SrRuSn2 in P21/m, no. 11, recoil-free γ-ray resonance absorption by ruthenium-99
functional: DFT (r2SCAN)
ruthenium isomer shift referenced to metallic ruthenium: -0.54 mm/s
e²qQ for Ru: -0.23 mm/s
electric field gradient (EFG) Vzz at ruthenium nuclei: -2.95 ×10²¹ V/m²
asymmetry parameter η of the Ru EFG tensor: 0.57

cubic perovskite barium ruthenate, recoil-free γ-ray resonance absorption by ruthenium-99
functional: DFT (r2SCAN)
ruthenium isomer shift referenced to metallic ruthenium: -0.41 mm/s

ruthenium metal in Fm-3m, no. 225, recoil-free γ-ray resonance absorption by ruthenium-99
functional: DFT (r2SCAN)
ruthenium isomer shift referenced to metallic ruthenium: 0.04 mm/s
e²qQ for Ru: 0.00 mm/s

Sr2RuGa3 in P63/mmc, no. 194, recoil-free γ-ray resonance absorption by ruthenium-99
functional: DFT (r2SCAN)
ruthenium isomer shift referenced to metallic ruthenium: -0.39 mm/s
e²qQ for Ru: -0.49 mm/s
electric field gradient (EFG) Vzz at ruthenium nuclei: -6.29 ×10²¹ V/m²
asymmetry parameter η of the Ru EFG tensor: 0.00

CaMgRu2Ge2 in P4mm, no. 99, recoil-free γ-ray resonance absorption by ruthenium-99
functional: DFT (r2SCAN)
ruthenium isomer shift referenced to metallic ruthenium: -0.47 mm/s
e²qQ for Ru: 0.54 mm/s
electric field gradient (EFG) Vzz at ruthenium nuclei: 6.93 ×10²¹ V/m²
asymmetry parameter η of the Ru EFG tensor: 0.39

RbKRuF6 in P312, no. 149, recoil-free γ-ray resonance absorption by ruthenium-99
functional: DFT (r2SCAN)
ruthenium isomer shift referenced to metallic ruthenium: -0.33 mm/s
e²qQ for Ru: 1.97 mm/s
electric field gradient (EFG) Vzz at ruthenium nuclei: 25.4 ×10²¹ V/m²
asymmetry parameter η of the Ru EFG tensor: 0.07

Ti2Fe2Ru2GaAl in P-4m2, 99Ru Mössbauer spectrum
functional: DFT (r2SCAN)
ruthenium isomer shift referenced to metallic ruthenium: -0.19 mm/s
e²qQ for Ru: 0.06 mm/s
electric field gradient (EFG) Vzz at ruthenium nuclei: 0.82 ×10²¹ V/m²
asymmetry parameter η of the Ru EFG tensor: 0.15